Simulation summary

According to PET-MAD-S 1.6 (machine-learned potential), LaAgSeSO8 (space group P3m1) (-2.4% isotropic strain within the (0001) plane) has a total energy per atom referenced to zero strain of 6.601 meV atom⁻¹ and a ⟨σ∥⟩ (tension positive) of -2.969 GPa.